First-principles data

According to r2SCAN, Gd4Te7 (space group P-4m2, #115) has a unit cell volume of 342.1 Å³ and a number of atoms in the cell of 11.
According to r2SCAN+rVV10, Rb2BaGeTe4 (space group P21212, #18) has a unit cell volume of 633.4 Å³, a number of formula units Z of 2 and a volume per atom of 39.59 Å³.
According to GFN1-xTB (tight binding), In2PAs (space group P-4m2, #115) has a unit cell volume of 109.0 Å³ and a number of formula units Z of 1.
At the PBEsol level, Ba4CuAu (space group P2/m, #10) shows a unit cell volume of 229.3 Å³ and a number of formula units Z of 1.
According to r2SCAN+rVV10, C10H10O2S2 (space group C2/c, #15) has a unit cell volume (Z = 4) of 970.6 Å³ and a volume per atom of 10.11 Å³.
According to PBE, DyV2B2 (space group Fddd) has a unit cell volume (40 atoms) of 578.4 Å³.
At the r2SCAN level, La8RuAu2 (space group C2/m, #12) shows a unit cell volume of 686.8 Å³ and a number of atoms in the cell of 22.
At the r2SCAN level, SiO2 (space group Ama2) shows a unit cell volume (Z = 8) of 364.3 Å³.
At the r2SCAN level, Sc2NiPdGa4 (space group Amm2, #38) shows a unit cell volume (16 atoms) of 257.3 Å³ and a volume per atom of 16.08 Å³.
At the r2SCAN level, K2GeCl6 (space group P63mc, #186) shows a unit cell volume of 471.1 Å³ and a number of atoms in the cell of 18.
According to PBEsol, GaAl3Sb3As (space group Amm2) has a unit cell volume (16 atoms) of 441.8 Å³.
According to HSE06, TaNbO4 (space group I41md, #109) has a unit cell volume of 281.8 Å³, a number of formula units Z of 4 and a volume per atom of 11.74 Å³.